r2SCAN with HSE06 band edges gives lithium in an interstitial position in barite (barium sulfate) (defect formation energy minimized over growth conditions) (remark: further charges may be stable) a defect formation energy at mid-gap of 0.80 eV.

r2SCAN+rVV10 with HSE06 band edges predicts that a missing selenium atom in Bi4(P2Se6)3 (space group P-1) (2i, frac. coords. 0.17 0.78 0.3, growth conditions minimizing the defect's E_form) (remark: further charges may be stable) has a defect formation energy at mid-gap of 0.46 eV.

r2SCAN with HSE06 band edges gives a silicon atom occupying an aluminum lattice site in BaAl4S7 (space group Pmn21) (Wyckoff position 4b at (0.12, 0.67, 0.4), most favourable chemical potential limit for the defect) a defect formation energy at mid-gap of 0.32 eV.

r2SCAN+rVV10 with HSE06 band edges gives a nitrogen atom occupying a selenium lattice site in K3NbSe4 (space group Pnma) (Wyckoff 4c, x = 0.19, y = 0.25, z = 0.76, in the chemical potential limit that most favors the defect) (remark: further charges may be stable) a defect formation energy at mid-gap of 1.73 eV.